- Pb4 S5 Sn1 (I4/mmm): PET-OMAD-S (machine-learned potential) conventional cell volume 506.4 Å³, number of atoms in the cell 20
- Nb5 Si3 (I4/mcm): PET-OMATPES (a learned potential that was trained on r2SCAN), at its own relaxed structure and not DFT's conventional cell volume 519.7 Å³, number of formula units Z 4
- Be1 Hg3 Te4 (P-43m): DFT (PBEsol) conventional cell volume (8 atoms) 247.1 Å³
- MgZnSe2 (Pnma): r2SCAN+rVV10 conventional cell volume 449.8 Å³, number of formula units Z 4
- Al2 Ti1 (P-3m1): PET-OMat-S (machine-learned potential) conventional cell volume (Z = 1) 49.82 Å³
- Ga2TaAsO8 (Cmmm): AM05 conventional cell volume (24 atoms) 247.3 Å³
- IrNi2Si4 (R-3m): DFT (PBEsol) conventional cell volume (hexagonal axes, 21 atoms) 281.5 Å³
- Au1 Nb1 (P4/mmm): PET-OMat-S (machine-learned potential) conventional cell volume (2 atoms) 35.50 Å³, volume per atom 17.75 Å³